Computed values

Crystal  Functional  Remark  ΔE_form [eV atom⁻¹]
amorphous Sb₀.₁₅Te₀.₈₅  r²SCAN+D3  a learned potential made the glass  0.061